Simulation summary

Within r²SCAN+U, MgCdPu2O8 in No. 65 is found to have a total spin moment of 0.00 μB per formula unit.

Within GGA-PBE, Si(CN2)2 in No. 118 is found to have a net magnetic moment of 0.00 μB per formula unit.

KCrV2O7 in No. 13 was studied in PBE+U, where its magnetic moment equals 3.00 μB per formula unit.

Within r²SCAN, EuSrO2 in No. 10 (remark: another spin order may be lower) is found to have a net magnetic moment of 6.99 μB/formula unit.

RbBeP in No. 129 was studied in r²SCAN+rVV10, where its magnetic moment equals 0.00 μB per formula unit.

Within SOGGA, Co2PtPd in No. 47 (remark: another spin order may be lower) is found to have a net magnetic moment of 4.41 μB per formula unit.

H4Pb2CuO4Br2 in No. 99 was studied in GGA-PBEsol (remark: another spin order may be lower), where its net moment equals 1.00 μB/formula unit.

Within r²SCAN, BaLaTiO4 in No. 129 is found to have a total magnetization per formula unit of 0.00 μB.

MnHfTi4N5 in No. 129 was studied in r²SCAN, where its total spin moment equals 0.00 μB/formula unit.

CaPb(BO3)2 in No. 148 was studied in r²SCAN, where its magnetic moment equals 0.00 μB/formula unit.

AuCu3-type YPd3 was studied in r²SCAN, where its net magnetic moment equals 0.00 μB per formula unit.

CoSbO3 in R-3 was studied in r²SCAN+U+rVV10, where its total magnetic moment equals 0.00 μB/formula unit.

Ca6Ti5GeO18 in No. 4 was studied in r²SCAN, where its total magnetic moment equals 0.00 μB/formula unit.

TlIrO3 in No. 148 was studied in r²SCAN+rVV10, where its total magnetic moment per formula unit equals 0.00 μB.

Within HSE03, BaMnFeAs2 in No. 119 is found to have a total magnetic moment per formula unit of 7.00 μB.

Within r²SCANh, In12Ga11Si2P23 in No. 8 is found to have a net moment of 0.00 μB/formula unit.